Within time-dependent LDA, SeCl4 (space group No. 141) is found to have a main peak position of the TDDFT energy-loss function of 19.9 eV.